Computed values

MgAlCrO4 [Imma] by r2SCAN+U → M_tot per f.u. 0.00 μ_B
Ho₃CrO₆ [R3̄, rhombohedral] by r2SCAN+rVV10 (remark: 4f moments left out; the magnetic order is undecided) → magnetic moment 0.00 μB per formula unit
TiCrCo₄ [F4̄3m, cubic] by DFT-PBE (remark: another spin order may be lower) → magnetic moment 6.96 μB per formula unit
Fr₂KAm₂Si₄O₁₄ [Cmmm, orthorhombic] by DFT-r2SCAN → total magnetic moment per formula unit 9.00 μB
NaAg2CuTe2 [C2/m] by DFT-r2SCAN → magnetic moment 0.00 μB per formula unit
C15 CaRh₂ by r2SCAN+rVV10 → magnetic moment 0.00 μB per formula unit
SrBC₂Cl [P1, triclinic] by DFT-r2SCAN → total spin moment 0.00 μB per formula unit
MoTc₃AlB₄ [Pmm2, orthorhombic] by DFT-r2SCAN → net moment per formula unit 0.00 μB
Zr₅Fe₄Pd [P4/mmm, tetragonal] by DFT-r2SCAN → total spin moment per formula unit 0.00 μB
BaCa₂O₃ [Pnma, orthorhombic] by DFT-r2SCAN → total spin moment per formula unit 0.00 μB
RhPd₄Ni₄ [I4/mmm, tetragonal] by optPBE-vdW → magnetic moment 5.18 μB/formula unit
BaIn₂ [Imma, orthorhombic] by DFT-PBEsol → total magnetic moment 0.00 μB/formula unit